Within PBEsol+U, Ti2Fe3P2 (R3m) is found to have a cell volume (hexagonal axes) of 241.4 Å³ and a number of formula units Z of 3. Within HSE06, tetragonal BaPbMgF6 (I4mm, no. 107) is found to have a cell volume of 263.9 Å³ and a number of atoms in the cell of 18.